Formula; Space group; Case; Theory; Result; observed
SrCa2MgAu4; R-3m; Cu substituting for Mg, 1 in 4; r2SCAN meta-GGA; "a 5.000 Å; lattice constant c 26.34 Å; avg. dopant–NN distance (8 neighbors) 3.027 Å; volume change per atom 0.135 %"; -
delafossite AgAlO2; R-3m; at 6 GPa; r2SCAN meta-GGA; "a 2.844 Å; lattice constant c 18.24 Å; crystal density 6.505 g/cm3; average nearest-neighbor distance 1.946 Å; minimum first-shell distance around Al 1.898 Å; largest Al–ligand distance in the first coordination shell 1.898 Å"; AgAlO2 (R-3m) at ambient pressure: a = 2.89, c = 18.27 Å
LuAu2; I4/mmm; -; RPBE; "a 3.725 Å; lattice constant c 9.068 Å"; a = 3.623, c = 8.875 Å (MoSi2 type)
MgHg2S3; Cc; +3.6% uniaxial strain along [010]; HSE06 hybrid DFT; "a 7.011 Å; lattice parameter b 12.80 Å; lattice constant c 7.033 Å; crystal density 5.770 g/cm3; average nearest-neighbor distance 2.497 Å; minimum first-shell distance around Hg 2.565 Å"; -
hexagonal WSi2; P6222; Si-site Ru, 5.56% Ru; r2SCAN meta-GGA; "a 4.646 Å; lattice constant c 6.510 Å; avg. dopant–NN distance (10 neighbors) 2.617 Å; volume change per atom 1.368 %"; -